Ni6SiSe2 (I4mm) by r2SCAN -> worst-axis ρ0λ 113 ×10⁻¹⁶ Ω m², spin polarization P of the electric current 8 %